DFT results

Crystal  Symmetry  Method  Result
MoPt2SeS4Te  P1  r2SCAN+rVV10  volume of the conventional unit cell 193.2 Å³; number of atoms in the cell 9; volume per atom 21.47 Å³
intermetallic FeCo2Ga  P4/mmm  DFT (PBEsol)  unit cell volume 44.85 Å³; number of atoms in the cell 4; volume per atom 11.21 Å³
sodium indium arsenide Na3In2As3  Pmmn  r2SCAN meta-GGA  cell volume (16 atoms) 404.6 Å³
intermetallic Pt5In3  Pbam  PET-OMat-S (machine-learned potential)  volume of the conventional unit cell 277.7 Å³; number of atoms in the cell 16
magnesium zinc oxide MgZnO2  P-3m1  PET-OMat-S (machine-learned potential)  volume of the conventional unit cell 119.2 Å³; number of formula units Z 3
titanium selenide TiSe2  Pbcn  DFT (PBEsol)  unit cell volume 251.3 Å³; number of formula units Z 4; volume per atom 20.95 Å³
intermetallic Ba2Pd2Ag  C2/m  PET-OMAD-S (machine-learned potential)  unit cell volume (10 atoms) 256.1 Å³; volume per atom 25.61 Å³
barium silver vanadium oxide Ba3AgVO6  R-3c  PBE+U  unit cell volume (hexagonal axes, Z = 6) 1072 Å³